First-principles data

r2SCAN+rVV10 run on Ir3Si4 (100) [Pnma] deposited on TlF (001) [Pbcm] finished: shortest distance across = 1.64 Å, interface dipole = 1.24 eV
r2SCAN+rVV10 run on Ti5Si3 (10-10) [P63/mcm] deposited on HfO2 (010) [Pbca] finished: shortest distance across = 2.01 Å, interface dipole = -0.36 eV
r2SCAN+rVV10 run on AlTi4N3 (0001) [P63/mmc] deposited on CeO2 (111) [Fm-3m] finished: shortest distance across = 2.02 Å, interface dipole = 0.495 eV
r2SCAN+rVV10 run on MgPd (110) [Pm-3m] deposited on NdAlO3 (01-12) [R-3c], coincidence cell 3 finished: shortest distance across = 1.96 Å
r2SCAN+rVV10 run on NiSi (011) [Pnma] deposited on CdTe (100) [F-43m] finished: shortest distance across = 2.52 Å, interface dipole = -0.77 eV
r2SCAN+rVV10 run on P42/mnm RuO2(100) on F-43m CdSe(110) finished: shortest distance across = 2.22 Å, interface dipole = 0.59 eV
r2SCAN+rVV10 run on Tl (10-10) [P63/mmc] deposited on SrSiO3 (11-1) [C2/c] finished: shortest distance across = 2.66 Å, interface dipole = 0.05 eV
r2SCAN+rVV10 run on I41md NbP(001) on Fm-3m Cu(100), fit 2 finished: shortest distance across = 2.42 Å
r2SCAN+rVV10 run on I4/mmm Gd2BiO2(101) on Ia-3 Y2O3(110) finished: shortest distance across = 2.15 Å, interface dipole = 0.292 eV
r2SCAN+rVV10 run on Au (100) [Fm-3m] deposited on Rh2S3 (100) [Pbcn] finished: shortest distance across = 2.37 Å, interface dipole = 0.0192 eV
r2SCAN+rVV10 run on GeSe (001) [Pnma] deposited on CrSi2 (10-10) [P6222] finished: shortest distance across = 2.39 Å
r2SCAN+rVV10 run on InGaAs2 (001) [P-4m2] [zincblende (100)] deposited on ZnGeAs2 (100) [I-42d], coincidence cell 3 finished: shortest distance across = 2.40 Å
r2SCAN+rVV10 run on Pbcn FeAl3Si2(001) on Pbam PbZrO3(001) finished: shortest distance across = 1.80 Å, interface dipole = 2.45 eV
r2SCAN+rVV10 run on Cmcm ZrSi2(010) on Pmc21 AlGaN2(100) [wurtzite (11-20)] finished: shortest distance across = 2.16 Å, interface dipole = -0.568 eV
r2SCAN+rVV10 run on Au (100) [Fm-3m] deposited on ZnSb2O6 (100) [P42/mnm] finished: shortest distance across = 2.17 Å, interface dipole = -1.39 eV
r2SCAN+rVV10 run on P63/mmc C(0001) on Pnma TlF3(010) finished: shortest distance across = 2.81 Å, interface dipole = -2.99 eV